DFT results

BiI3 (bismuth triiodide) (space group R-3c, No. 167) by PBE -> unit-cell volume (hexagonal axes) 1074 Å³, number of formula units Z 6
BeHgS3Zn (space group Imm2, No. 44) by PBEsol -> unit-cell volume 229.8 Å³, number of atoms in the cell 12